{"formula": "TiBe5N4", "sg": "R3m", "xc": "r²SCAN", "bulk modulus [GPa]": 228}
{"formula": "Zn5Ag", "sg": "Cmmm", "xc": "LDA", "bulk modulus [GPa]": 123}
{"formula": "Li2SiSeO6", "sg": "R3", "case": "fixed Li2SiTeO6 cell", "xc": "HSE06", "bulk modulus [GPa]": 66}
{"formula": "In5Ni2Ti4", "sg": "P2/m", "xc": "r²SCAN", "bulk modulus [GPa]": 103}